DFT results

Q: What does r²SCAN+rVV10 with HSE06 band edges give for the ZnGeO3 (0001)/CsO (010) heterointerface?
A: The hole barrier from ZnGeO3 into CsO is -2.96 eV and the electron barrier from CsO into ZnGeO3 is -1.72 eV.

Q: What does r²SCAN+rVV10 with HSE06 band edges give for the BeO2H2 (001)/PbTe (100) heterointerface?
A: The hole barrier from BeO2H2 into PbTe is -4.62 eV and the electron barrier from PbTe into BeO2H2 is 2.60 eV.

Q: What does r²SCAN+rVV10 with HSE06 band edges give for the ZnV2O6 (001)/BaGeF6 (01-12) heterointerface?
A: The hole barrier from ZnV2O6 into BaGeF6 is 3.12 eV and the electron barrier from BaGeF6 into ZnV2O6 is -1.85 eV.

Q: What does r²SCAN+rVV10 with HSE06 band edges give for the BaMg2Sb2 (0001)/Sc2S3 (001) heterointerface?
A: The hole barrier from BaMg2Sb2 into Sc2S3 is 1.67 eV and the electron barrier from Sc2S3 into BaMg2Sb2 is 0.906 eV.

Q: What does r²SCAN+rVV10 with HSE06 band edges give for the CaZrO3 (100)/Sr2B2O5 (001) heterointerface?
A: The hole barrier from CaZrO3 into Sr2B2O5 is 0.51 eV and the electron barrier from Sr2B2O5 into CaZrO3 is -0.03 eV.

Q: What does r²SCAN+rVV10 with HSE06 band edges give for the hexagonal MoTe2 (0001)/GeS (100) heterointerface?
A: The hole barrier from MoTe2 into GeS is 0.00 eV and the electron barrier from GeS into MoTe2 is -0.48 eV.

Task: estimate the r²SCAN+rVV10 with HSE06 band edges result for the SrMg2Sb2 (0001)/CdTe (111)B heterointerface.
Answer: hole barrier from SrMg2Sb2 into CdTe 0.739 eV and electron barrier from CdTe into SrMg2Sb2 0.743 eV

Q: What does r²SCAN+rVV10 with HSE06 band edges give for the PbSe (100)/hexagonal MoTe2 (0001) heterointerface?
A: The hole barrier from PbSe into MoTe2 is 0.606 eV.

Q: What does r²SCAN+rVV10 with HSE06 band edges give for the CuScO2 (11-20)/BaSnO3 (100) heterointerface?
A: The hole barrier from CuScO2 into BaSnO3 is 1.63 eV and the electron barrier from BaSnO3 into CuScO2 is 2.70 eV.

Task: estimate the HSE06 hybrid DFT result for the CdSnP2 (110)/ZnSnAs2 (110) heterointerface (remark: not checked against measurements).
Answer: hole barrier from CdSnP2 into ZnSnAs2 -0.42 eV and electron barrier from ZnSnAs2 into CdSnP2 0.13 eV

Task: estimate the r²SCAN+rVV10 with HSE06 band edges result for Pnnm FeAs2(101) on Fd-3m Ge(110).
Answer: hole barrier from FeAs2 into Ge -0.620 eV and electron barrier from Ge into FeAs2 0.0327 eV

Task: estimate the r²SCAN+rVV10 with HSE06 band edges result for the K2Te (110)/Rb2Se (110) heterointerface, coincidence cell 2.
Answer: hole barrier from K2Te into Rb2Se 0.262 eV and electron barrier from Rb2Se into K2Te 0.412 eV